formula & symmetry & case & theory & remark & result \\
\hline
beta-U2N3 & - & - & r²SCAN & - & J_s 0.51 T; Fermi-level spin polarization 100 % \\
CrRhGa2 & No. 225 & - & r2SCAN + SOC & - & orbital magnetic moment of chromium with spins along the a axis -0.009 Bohr magnetons; orbital magnetic moment of rhodium with spins along the a axis -0.003 Bohr magnetons \\
Fe3RhPt12 & P4/mmm & - & r²SCAN & - & closest Fe–Pt contact distance 2.72 Å; nearest-neighbour Pt–Pt distance 2.74 Å; closest Rh–Pt contact distance 2.75 Å \\
Rb2TbYO4 & No. 164 & oxygen vacancy (VO), crystallographic site 2d, x/a = 1/3, y/b = 2/3, z/c = 0.59 & r2SCAN with HSE06 band edges & further charges may be stable; 4f levels left out & trap level E_t − E_v (+1/+2) 2.50 eV; trap depth E_c − E_t (+1/+2) 2.80 eV; trap level E_t − E_v (0/+1) 4.15 eV; trap depth E_c − E_t (0/+1) 1.16 eV \\